First-principles data

orthorhombic K2Cd3Bi4 (space group Cmce, No. 64) by r²SCAN+rVV10 => volume of the conventional unit cell 1102 Å³, number of formula units Z 4
CoNi5 (space group Cmmm) by GGA-PBEsol => volume of the conventional unit cell 124.7 Å³, number of formula units Z 2, volume per atom 10.39 Å³
triclinic Lu5Ta3O6N6 (space group P1, No. 1) by HSE06 => volume of the conventional unit cell 265.0 Å³, number of atoms in the cell 20
cubic Fe7Co (space group Fm-3m, No. 225) by r²SCAN => volume of the conventional unit cell 381.7 Å³, number of formula units Z 4
tetragonal Na3Ba2V2Se8 (space group P-4, No. 81) by r²SCAN => volume of the conventional unit cell 450.9 Å³, number of formula units Z 1
tetragonal SrPdF4 (space group I4/mcm, No. 140) by GGA-PBE => volume of the conventional unit cell 378.5 Å³, number of formula units Z 4
orthorhombic cyclooctasulfur monoxide (space group Cmc21, No. 36) by revPBE+D3 => volume of the conventional unit cell (36 atoms) 816.5 Å³, volume per atom 22.68 Å³
cubic metallic rhodium (space group Fm-3m, No. 225) by MS2 => volume of the conventional unit cell 54.65 Å³, number of atoms in the cell 4, volume per atom 13.66 Å³
CaPd2Ge2 (space group I4/mmm) by r²SCAN+rVV10 => volume of the conventional unit cell 185.1 Å³, number of formula units Z 2
cubic NbAg3 (space group Fm-3m, No. 225) by SCAN => volume of the conventional unit cell 274.1 Å³, number of formula units Z 4
ZnAlNO (space group Pca21) by MACE-MPA-0 (machine-learned potential) => volume of the conventional unit cell (16 atoms) 181.7 Å³
trigonal LaAuCdAs2 (space group P3m1, No. 156) by LDA => volume of the conventional unit cell (5 atoms) 113.7 Å³